DFT results

r2SCAN+U+rVV10 run on Tl3Mn2SnCl9 (thallium manganese tin chloride) in P-3m1, trigonal finished: NN Mn–Cl separation = 2.46 Å, NN Sn–Cl separation = 2.75 Å, NN Tl–Cl separation = 3.35 Å